Computed values

Compound, Space group, Method, Remark, Pockels coefficient r21 [pm/V], Pockels coefficient r51 [pm/V], Pockels coefficient r52 [pm/V], Pockels coefficient r63 [pm/V], Pockels coefficient r12 [pm/V], Pockels coefficient r61 [pm/V]
triclinic La3O12Y5, P1, r2SCAN, signs depend on the cell's orientation, -0.02, -0.01, 0.01, 0.01, -0.01, 0.00